BaN4 [I41/amd] | r²SCAN+rVV10 | total magnetic moment: 0.00 μB per formula unit
Ti2Ag3AuGa2 [P4mm] | hybrid DFT (HSE06) (remark: another spin order may be lower) | magnetic moment per formula unit: 2.56 μB
full-Heusler Ni2TiSn | optB88-vdW | M_tot: 0.00 μB per formula unit
CaFeOTe [P21/m] | TASK | magnetic moment: 0.00 μB per formula unit
LiGaTi2N4 [I-4] | hybrid DFT (HSE06) | magnetic moment per formula unit: 0.00 μB
TlAlF4 (thallium tetrafluoroaluminate) [C2/c] | DFT (LDA) | magnetic moment: 0.00 μB/formula unit
Ti5TaCo4 [P4/mmm] | r²SCAN+rVV10 | total spin moment: 3.49 μB per formula unit
Rh2WO7 [Pmm2] | r²SCAN+rVV10 (remark: the magnetic order is undecided) | M_tot: 0.00 μB per formula unit
Ga2TaO3 [Cmcm] | DFT (r2SCAN) | total magnetic moment per formula unit: 0.00 μB
YZrGe [I4/mmm] | r²SCAN+rVV10 | net moment per formula unit: 0.7 μB
NbVS4 [C2/m] | HSEsol (remark: another spin order may be lower) | net moment: 2.00 μB/formula unit
ErSc [P-6m2] | DFT (PBEsol) (remark: another spin order may be lower) | total spin moment per formula unit: 1.90 μB
Ac3CoO6 [P21/c] | r²SCAN+U | total magnetic moment per formula unit: 0.00 μB
Pt2SiP6 [P21/c] | DFT (r2SCAN) | total spin moment: 0.00 μB per formula unit
MnSbTe3 [C2/m] | DFT (LDA) | magnetic moment: 0.00 μB per formula unit
Ca3YTi4O12 [Pm] | DFT (r2SCAN) | total magnetization per formula unit: 0.95 μ_B
TiRuFeAl [F-43m] | DFT (r2SCAN) (remark: other calculations of this phase find no net moment) | magnetic moment: 0.93 μB/formula unit
Ag2SrSnS4 [I222] | DFT (r2SCAN) | total spin moment: 0.00 μB per formula unit
Fe3MnPt3Ni5 [Pmmm] | revPBE (remark: another spin order may be lower) | net magnetic moment: 16.75 μB/formula unit
K2IrCl2Br4 [C2/m] | WC (remark: other calculations of this phase find no net moment) | total magnetic moment per formula unit: 0.93 μB
D1a WNi4 | DFT (PBE) | total spin moment: 0.00 μB/formula unit
Ca4N2BrF [Pm] | DFT (r2SCAN) | total magnetic moment: 0.00 μB per formula unit
4H-tin disulfide | DFT (r2SCAN) | total spin moment: 0.00 μB per formula unit
Sr2YbTaO6 [P21/c] | DFT (r2SCAN) | net magnetic moment: 0.00 μB/formula unit
Cr2GeN [Cmcm] | DFT (r2SCAN) | magnetic moment per formula unit: 0.00 μB
defect stannite zinc gallium selenide | hybrid DFT (HSE06) | magnetic moment: 0.00 μB per formula unit
MgMn2Se4 [Fd-3m] | DFT (PBE) | total magnetic moment: 4.38 μB per formula unit
Ni2MnCl6 [P-31m] | r²SCAN+rVV10 | total spin moment: 0.00 μB per formula unit
LaRuBiO6 [P312] | DFT (r2SCAN) (remark: another spin order may be lower) | total magnetic moment per formula unit: 2.00 μB
MnO2 [Pbcn] | r²SCAN+U | net moment per formula unit: 0.00 μB
HfGeAs2 [R-3m] | r²SCAN+rVV10 | total spin moment: 0.00 μB per formula unit
Ce2PdGa12 [P4/nbm] | DFT (r2SCAN) | total magnetic moment per formula unit: 0.00 μB